Computed values

r2SCAN+rVV10 run on Sn2TeSe (R3m) finished: layer step in vacuum level = 1.19 eV, layer thickness between outermost nuclei = 6.40 Å, layer strain when freed = -4.4 %, layer spacing in the crystal = 8.17 Å, shortest contact between layers = 3.65 Å
r2SCAN meta-GGA run on Ra2NpO10P2 (C2/m, #12) finished: nearest neighbours (P–O) = 1.51 Å, nearest neighbours (Np–O) = 1.77 Å, nearest neighbours (Ra–O) = 2.72 Å
r2SCAN meta-GGA run on MnNiS4 (Imma, #74) finished: states at the Fermi level per eV per atom of its element (Ni 3d) = 0.11, states at the Fermi level per eV per atom of its element (Mn 3d) = 0.025, states at the Fermi level per eV per atom of its element (S 3p) = 0.11
r2SCAN+U+rVV10 run on SnTiInI6 (C2, #5) finished: energy above hull = 52 meV/atom, density = 4.70 g/cm³, formation energy with spin-orbit coupling = -0.640 eV/atom
r2SCAN+U run on TmVO3 (Pnma) finished: nearest neighbours (V–O) = 1.98 Å, nearest neighbours (Tm–O) = 2.20 Å
BEEF-vdW run on NiFBr (P21/m, #11) finished: magnetic moment = 0.7 μB/atom
MACE-MPA-0 (machine-learned potential) run on MgCoIrSn (F-43m) finished: volume = 15 Å³/atom
r2SCAN meta-GGA run on holmium titanate (Fd-3m, #227) finished: mean phonon frequency (Ho) = 107 cm-1, mean phonon frequency (Ti) = 278 cm-1, mean phonon frequency (O) = 425 cm-1
r2SCAN+rVV10 run on C17H13F3N2O3S (P-1, #2) finished: mean Bader basin volume (C) = 10.9 Å³, mean Bader basin volume (H) = 6.3 Å³, mean Bader basin volume (O) = 17.8 Å³, mean Bader basin volume (N) = 13.4 Å³, mean Bader basin volume (S) = 4.8 Å³, mean Bader basin volume (F) = 15.4 Å³
r2SCAN + spin-orbit coupling run on SNAS (NbAl3Sr3Si2O14), positive charge carriers (holes) finished: Seebeck coefficient at 900 K (doping 1e+18 per cm³) = 818 μV/K, Seebeck coefficient at 900 K (doping 1e+19 per cm³) = 620 μV/K, Seebeck coefficient at 900 K (doping 1e+20 per cm³) = 422 μV/K, Seebeck coefficient at 900 K (doping 1e+21 per cm³) = 222 μV/K
DD-RSH-CAM with spin-orbit coupling run on TaAgRb2S4 (Fddd, #70) finished: calculated band gap = 4.6 eV
r2SCAN+rVV10 run on C17H12BrNO (P-1, #2) finished: quadrupole coupling size (N) = 3.69 MHz, highest NQR line (N) = 2.97 MHz, field gradient Vzz (Br) = 73.0 ×10²¹ V/m², field gradient's asymmetry (Br) = 0.08, quadrupole coupling size (Br) = 545 MHz, highest NQR line (Br) = 273 MHz
r2SCAN + spin-orbit coupling run on InAcLaN3 (P21/m, #11) finished: valence spin splitting = 0.00 meV, valence spin splitting coefficient α = 0.00 eV Å, conduction spin splitting = 0.00 meV, conduction spin splitting coefficient α = 0.00 eV Å
MACE-MPA-0 (machine-learned potential) run on ZrRu5Si4 (P4/mmm) finished: shear modulus (Hill average) = 92.23 GPa, Young's modulus (Hill average) = 247.1 GPa, elastic constant C11 = 468.1 GPa, elastic constant C12 = 139.1 GPa, elastic constant C13 = 165.9 GPa, elastic constant C33 = 430.1 GPa
r2SCAN meta-GGA run on Al7Ca6O16F (I-42d, #122) finished: mean Bader charge (Ca) = 1.62 e, mean Bader charge (Al) = 2.56 e, mean Bader charge (O) = -1.67 e, mean Bader charge (F) = -0.86 e
r2SCAN + spin-orbit coupling run on rhombohedral antimony(III) telluride (R-3m, #166), CB electrons (remark: The undoped crystal's own electrons and holes change the coefficient by 10 μV/K or more up to 10¹⁸ per cm³ at 300 K, up to 10¹⁹ at 600 K and up to 10²⁰ at 900 K, and the second set's often at heavier doping and lower temperature too. Those values, of which some even have their sign reversed, hang on the gap, and on giving electrons and holes the same relaxation time. r2SCAN usually makes a gap too narrow. HSE06 gives these bands a gap of 0.04 eV) finished: Seebeck coefficient at 900 K (doping 1e+18 per cm³) = 34 μV/K, Seebeck coefficient at 900 K (doping 1e+20 per cm³) = -155 μV/K, Seebeck coefficient at 900 K (doping 1e+21 per cm³) = -115 μV/K
r2SCAN+U run on SnInCo2O6 (R3, #146) finished: mean Bader charge (Co) = 1.46 e, mean Bader charge (In) = 1.98 e, mean Bader charge (Sn) = 2.54 e, mean Bader charge (O) = -1.24 e
isotropic Eliashberg theory in PBEsol run on Cd5Ag (Cm, #8) finished: superconducting temperature by isotropic Eliashberg theory = 0.0 K
r2SCAN + spin-orbit coupling run on Mn2VCl6 (C2/m) finished: orbital moments (spins along b, V) = -0.022 μB
r2SCAN meta-GGA run on Cs3CdH5 (I4/mcm) finished: electronic permittivity = 3.08, ionic permittivity = 5.32, refractive index = 1.76, birefringence = 0.026, reflectance below the gap = 0.075, electronic polarisability = 21.8 Å³ per formula unit
r2SCAN meta-GGA run on Ni5Sc4Ca (P4/mmm, #123) finished: wavelength (dip in reflectance) = 490 nm, reflectance (dip in reflectance) = 35 %
r2SCAN meta-GGA run on GaZnAg2Ca4 (R-3m, #166) finished: bulk modulus = 40 GPa
r2SCAN meta-GGA run on Al3Ir2CoZr3 (P-62m, #189) finished: shear modulus = 63.0 GPa, Young's modulus = 168 GPa, Poisson ratio = 0.33, density = 8.78 g/cm³, hydrostatic bulk modulus = 166 GPa, universal anisotropy index = 1.7
r2SCAN meta-GGA run on Ga9Rh2Sr (P6/mmm, #191) finished: interband ε2 (0.5 eV) = 12, interband ε2 (0.75 eV) = 19, interband ε2 (1 eV) = 22, interband ε2 (1.25 eV) = 29, interband ε2 (1.5 eV) = 41, interband ε2 (2 eV) = 38